Computed values

Calculations on the (1 1 0) surface of GaVO4 (C222_1) (on: cation) with r2SCAN+U yield an adsorption energy of H2O on a metal or metalloid ion of -1.24 eV, an adsorption energy of NH3 on a metal or metalloid ion of -1.76 eV and an adsorption energy of H2O on a metal or metalloid ion less that of NH3 of 0.53 eV.

With DFT-r2SCAN, we obtain for the (0 1 0) surface of MnWO4 (P2/c) an adsorption energy of H2O on a metal or metalloid ion of -0.80 eV, an adsorption energy of CO on a metal or metalloid ion of -0.36 eV and an adsorption energy of CO on a metal or metalloid ion less that of H2O of 0.45 eV.